Calculated properties

DFT (r2SCAN) gives the strontium gold germanide Sr<sub>4</sub>Au<sub>5</sub>Ge<sub>2</sub> (space group P2/m) an energy of formation of -0.69 eV per atom.
DFT (r2SCAN) gives intermetallic La<sub>2</sub>IrSn<sub>8</sub> (space group P4/mmm) an interband ε2 (3 eV) of 16 and an interband ε2 (5 eV) of 7.3.
r²SCAN+rVV10 gives F-43m ZnTe(110) on I-42m Cu2ZnGeSe4(101) a work of separation of 0.62 J/m², a shortest distance across of 2.42 Å and an interface dipole of -0.33 eV.
DFT (r2SCAN) gives Ba2PdCuAl4 (space group Amm2) (remark: metallic, and in good metals electrons carry most of the heat) a bulk over shear modulus of 1.69, a longitudinal sound speed of 4.43 km/s, a transverse sound speed of 2.55 km/s, a mean sound speed of 2.83 km/s, a Debye temperature of 291 K and a minimum lattice thermal conductivity of 0.63 W/(m K).
hybrid DFT (HSE06) gives the (110) facet of magnesium niobium oxide Mg<sub>2</sub>Nb<sub>2</sub>O<sub>7</sub> (space group C2/m) (10.4 Å film) a surface electron affinity of 3.45 eV.
r²SCAN+rVV10 gives CoRhSe4 (space group P2/m) an elastic constant (C11) of 69.3 GPa, an elastic constant (C12) of 38.4 GPa, an elastic constant (C13) of 41.3 GPa, an elastic constant (C22) of 135 GPa, an elastic constant (C23) of 88.4 GPa and an elastic constant (C33) of 131 GPa.
DFT (r2SCAN) gives the barium yttrium iridium oxide Ba<sub>3</sub>YIrO<sub>6</sub> (space group R-3c) (at 600 K) a cubic forces at classical thermal displacements percent of harmonic of 23, a four phonon percent of heat carrying phonons scattering of 8 and a tunnelling percent of conductivity of 14.
r²SCAN shifted to the HSE06 gap predicts that Co5RhS8 (space group F-43m) has a direct absorption at 589 nm of 82 per μm and an efficiency of an ideal solar cell 0.5 μm thick by direct absorption of 14.3 %.